Simulation summary

With perturbation theory (r2SCAN), we obtain for Bi2GaAsTe6 (R-3) an ε∞ used in AMSET of 15.8.